First-principles data

crystal, space group, case, functional, remark, result, experimental value
monoclinic HgIn₃F₃, P2₁/m, -, r2SCAN+rVV10, -, bandgap calculated with spin–orbit coupling (SOC) 0.00 eV, -
trigonal TlCaAsCl₆, P312, -, r2SCAN + spin-orbit coupling, -, SOC-induced valence-band spin splitting 0.00 meV; spin-splitting coefficient αVB 0.08 eV Å; conduction-band spin splitting Δc 10 meV; SOC-induced spin-splitting parameter α (conduction band) 0.24 eV Å, -
tetragonal La₂Pt₃AgAl₄, P4̄m2, -, DFT (r2SCAN), -, shear modulus μ 24.9 GPa; Young's modulus 69.6 GPa; ν 0.40; mass density 9.00 g/cm^3; bulk modulus −V(∂P/∂V) 115 GPa; universal anisotropic index 1.9, -
monoclinic Cs₂Cd₂Te₂S, C2/m, -, r2SCAN+rVV10, -, energy offset between the first and second valence bands 0.10 eV, -
rhombohedral CaZrO₃, R3̄c, "(101̄1) surface, outermost layer CaO, subsurface O and, on the other side, outermost layer O, subsurface Zr", DFT (r2SCAN), -, "average surface energy of the two slab faces 1.60 J/m2; occupied surface-state energy referenced to the valence band top 0.44 eV; average of the principal surface stresses (mean of both faces, tension positive) -0.6 N/m", -
rhombohedral Sr₂Zr₇O₁₆, R3̄, conduction electrons, HSE06 + spin-orbit coupling, -, thermopower at 600 K for a doping level of 1e+18 cm⁻³ -800 μV K⁻¹; thermopower at 600 K for a doping level of 1e+19 cm⁻³ -601 μV K⁻¹; thermopower at 600 K for a doping level of 1e+20 cm⁻³ -403 μV K⁻¹; thermopower at 600 K for a doping level of 1e+21 cm⁻³ -207 μV K⁻¹, -
R3m InSe(0001)/R3̄m CaGa₂As₂(202̄5), -, -, r2SCAN+rVV10, -, work of separation 0.292 J/m2; shortest distance across the interface 2.72 Å; interface dipole 0.586 eV, -
tetragonal Cr₂VO₅, I4₁/amd, evaluated at temperature T = 300 K, r2SCAN+U, -, phonon frequency at which cumulative κ_lat reaches 50% of the total 99 cm^-1; phonon frequency at which cumulative κ_lat reaches 90% of the total 250 cm^-1, -
rhombohedral CaAg₂Au₄Sn, R3̄m, -, DFT (r2SCAN), -, plasma frequency ωp 5.30 eV; root-mean-square Fermi velocity 9.15 ×10⁵ m/s; ρ0λ product 16.8 ×10⁻¹⁶ Ω m²; minimum plasma frequency 5.10 eV; Drude plasma energy (maximum over directions) 5.40 eV; ρλ product along the best axis 16.7 ×10⁻¹⁶ Ω m², -
monoclinic K₃VO₃S, P2₁/m, "Ba substituting for K, Wyckoff 2e, x = 0.26, y = 0.25, z = 0.5", r2SCAN with HSE06 band edges, further charges may be stable, (+/0) donor level above the valence band 3.39 eV; (+/0) donor level below the conduction band 0.95 eV, -
monoclinic Ba₃ScMo₂O₉, Cm, -, r2SCAN+U, -, electron band mass 6.10 m_e, -
tetragonal IrPt₂Sn, P4/mmm, -, DFT (r2SCAN), -, lowest zone-center optical phonon frequency (negative if imaginary) 94.86 cm^-1, -
tetragonal Sr₈InAl₁₁O₂₄Se₂, P4̄, -, hybrid DFT (HSE06), -, bandgap calculated with spin–orbit coupling (SOC) 3.81 eV; mass density 3.34 g/cm^3; formation energy with respect to competing phases 18 meV per atom, -
orthorhombic Y₁₀Si₁₇, Imm2, -, DFT (r2SCAN), "metallic, and in good metals electrons carry most of the heat", K/μ 1.35; longitudinal wave speed cL 6.48 km s⁻¹; transverse acoustic velocity 3.96 km s⁻¹; mean sound speed 4.37 km s⁻¹; θD 480 K; lower limit of lattice thermal conductivity 1.1 W/mK, -
trigonal RbHf₅N₆, P3̄m1, -, DFT (r2SCAN), -, net magnetic moment μ 0.00 μ_B/atom, -
triclinic Ta₂Ru₅Al₃, P1̄, "neutral Al-on-Ta antisite defect, 30 atoms per supercell", DFT (r2SCAN), -, average outward displacement of the defect's nearest neighbors -0.021 Å; displacement d_max of the most displaced host atom 0.040 Å, -
tetragonal Ga₃Sn, I4/mmm, -, DFT (r2SCAN), -, ε2^inter(3 eV) 6.8; ε2^inter(5 eV) 1.3, -
rhombohedral SmAu₃Al₇, R3̄c, -, DFT (r2SCAN), -, ΔHf -0.57 eV per atom, -
trigonal KMgBiI₆, P312, under biaxial strain of +1.5% in the (0001) plane, DFT (r2SCAN), -, V/N 44.8 Å^3/atom, -
tetragonal ScTiAu₄, P4/mmm, -, DFT (r2SCAN), -, ΔHf -0.68 eV per atom, -
BaSc2Si3O10, P21/m, "(100) surface, ending in 2 O over O", DFT (r2SCAN), -, occupied surface-state energy referenced to the valence band top 0.60 eV; energy of the lowest unoccupied surface state below the CBM 0.54 eV; scalar surface stress ½ Tr f (positive if tensile) 1.7 N/m, -
orthorhombic PbSc₂Se₄, Pnma, (100) surface, r2SCAN+rVV10, -, surface ionization energy 5.31 eV, -
monoclinic Li₄Ca₂MgSi₂N₆, C2/m, -, hybrid DFT (HSE06), -, theoretical energy band gap 4.59 eV, -
tetragonal Cs₄RbCuO₂Te, P4/mmm, "[110], [001] shear strain component = +2.25%", DFT (r2SCAN), -, lowest zone-center optical phonon frequency (negative if imaginary) 28.90 cm^-1, -
Sc6NiPt5, Cmmm, -, DFT (r2SCAN), -, V/N 17.4 Å^3/atom, -
monoclinic Na₂ZnPt₂O₆, C2/m, -, hybrid DFT (HSE06), -, theoretical minimum direct energy gap 3.82 eV; bandgap calculated with spin–orbit coupling (SOC) 3.62 eV; theoretical lowest direct energy gap with spin–orbit effects 3.82 eV, -
cubic LiCoCr₄S₈, F4̄3m, -, DFT (r2SCAN), -, net magnetic moment μ 0.58 μ_B/atom, -
tetragonal TiNb₄Al, P4/mmm, spin-orbit: if heavy, isotropic Eliashberg theory in r2SCAN, -, "isotropic Eliashberg Tc (r2SCAN, SOC-corrected where applicable) 9.1 K", -
orthorhombic Ti₂CuAl₃, Cmmm, using the Ti₂PtAl₃ cell parameters, vdW-DF3-opt1, -, density of states within about 0.2 eV of the Fermi energy 0.553 states/eV per atom, -
rhombohedral CoCO₃, R3̄c, evaluated at temperature T = 300 K, r2SCAN+U, -, frequency at which the normalised accumulated lattice thermal conductivity for 100 nm crystallites reaches 50% 127 cm^-1; frequency at which the normalised accumulated lattice thermal conductivity for 100 nm crystallites reaches 90% 249 cm^-1, -
monoclinic HfSnSe₄, P2/m, using the HfTiSe₄ cell parameters, r2SCAN+D3(BJ), -, lowest zone-center optical phonon frequency (negative if imaginary) 44.98 cm^-1, -
irarsite (IrAsS), P213, -, DFT (r2SCAN), -, distance to the convex hull 6 meV per atom; cohesive energy of the solid 5.01 eV per atom; mass density 10.13 g/cm^3; formation energy per atom including spin-orbit coupling -0.688 eV per atom, "IrAsS (pyrite-type derivative): density = 10.23 g/cm³ (298 K, X-ray density)"